At the r2SCAN level, RhSbO<sub>4</sub> (P2<sub>1</sub>/c) shows an elastic constant (C11) of 298 GPa, an elastic constant (C12) of 210 GPa, an elastic constant (C13) of 151 GPa, an elastic constant (C22) of 244 GPa, an elastic constant (C23) of 172 GPa and an elastic constant (C33) of 422 GPa.
At the r2SCAN+rVV10 level, CsErZnSe<sub>3</sub> (Cmcm) shows an elastic constant (C44) of 11.5 GPa, an elastic constant (C55) of 25.8 GPa and an elastic constant (C66) of 17.9 GPa.
At the r2SCAN+U+rVV10 level, Br3FeK (Pnma) shows an elastic constant (C11) of 32.4 GPa, an elastic constant (C12) of 18.3 GPa, an elastic constant (C13) of 19.0 GPa, an elastic constant (C22) of 49.3 GPa, an elastic constant (C23) of 15.9 GPa and an elastic constant (C33) of 41.7 GPa.
According to r2SCAN+U, CaLaCuFeO<sub>6</sub> (Pc) has an elastic constant (C46) of 0.8 GPa.
At the r2SCAN+rVV10 level, plumboselite (Pb3O2(SeO3)) (Cmc21) shows an elastic constant (C44) of 15.5 GPa, an elastic constant (C55) of 17.9 GPa and an elastic constant (C66) of 25.8 GPa.
At the r2SCAN level, Cs2W3O9(TeO3) (P63) shows an elastic constant (C11) of 157 GPa, an elastic constant (C12) of 63.9 GPa, an elastic constant (C13) of 29.6 GPa, an elastic constant (C33) of 49.7 GPa and an elastic constant (C44) of 19.2 GPa.
According to r2SCAN, MgFeB<sub>4</sub> (Cmmm) has an elastic constant (C44) of 130 GPa, an elastic constant (C55) of 153 GPa and an elastic constant (C66) of 162 GPa.
According to r2SCAN, Ba3Pt8Zn (R3m) has an elastic constant (C11) of 157 GPa, an elastic constant (C12) of 101 GPa, an elastic constant (C13) of 75.0 GPa, an elastic constant (C33) of 200 GPa, an elastic constant (C44) of 27.5 GPa and an elastic constant (C14) of 10.0 GPa.